First-principles data

With r2SCAN+U shifted to the HSE06 gap, we obtain for Mg2CrO2(BO3) (Pbam) a photon energy at which the direct absorption coefficient reaches 1 μm⁻¹ of 5.28 eV, a calculated optical absorption onset relative to E<sub>g</sub> of 0.28 eV, a photon energy at which the direct absorption coefficient reaches 10 μm⁻¹ of 6.36 eV, a direct-transition absorption coefficient α(589 nm) of 0.00 per μm and an ideal PCE at 0.5 μm absorber thickness (direct transitions only) of 0.0 %. With r2SCAN shifted to the HSE06 gap, we obtain for CsAgTcF<sub>6</sub> (P-31c, #163) a photon energy at which the direct absorption coefficient reaches 1 μm⁻¹ of 4.41 eV, a calculated optical absorption onset relative to E<sub>g</sub> of 0.04 eV, a direct-transition absorption coefficient α(589 nm) of 0.00 per μm and an ideal PCE at 0.5 μm absorber thickness (direct transitions only) of 0.0 %. With r2SCAN shifted to the HSE06 gap, we obtain for Li<sub>2</sub>NpF<sub>8</sub> (I4/mmm, #139) a photon energy at which the direct absorption coefficient reaches 1 μm⁻¹ of 4.47 eV, a calculated optical absorption onset relative to E<sub>g</sub> of 1.31 eV, a photon energy at which the direct absorption coefficient reaches 10 μm⁻¹ of 4.73 eV, a direct-transition absorption coefficient α(589 nm) of 0.00 per μm and an ideal PCE at 0.5 μm absorber thickness (direct transitions only) of 0.6 %.